Simulation summary

PBEsol run on Cu2AgAl3O6 (space group C2/m, No. 12) finished: mean electronic relative permittivity = 5.768, mean linear thermal expansion coefficient at 300 K = 6.932 10⁻⁶/K, mean Grüneisen parameter at 300 K = 1.218, heat capacity at constant pressure at 300 K = 217.4 J/(mol K), entropy at 298.15 K = 203.2 J/(mol K), long-wavelength refractive index (mean over directions) = 2.402
PBEsol+DMFT run on NiPt (space group R-3m) finished: electronic heat capacity coefficient γ = 24.12 mJ/(mol K²); vs observed: Pt0.5Ni0.5 (alloy, disordered fcc, Fm-3m): Sommerfeld coefficient = 12.81 mJ/(mol K²) (polycrystal, disordered, low-temperature specific heat)
PBEsol+DMFT run on Ti2C (space group Pnma) finished: electronic heat capacity coefficient γ = 6.105 mJ/(mol K²)
r2SCAN run on EuV2Al20 (space group Fd-3m) finished: energy above hull = 0.0 meV/atom, cohesive energy = 3.84 eV/atom, states at Fermi level = 0.34 per eV per atom, unenhanced Sommerfeld coefficient = 18.6 mJ/(mol K²), density = 3.51 g/cm³